Calculated properties

Calculations on ScIn(AsO₄)₂ (space group C2/m) with HSE06 yield a total spin moment of 0.00 μB per formula unit.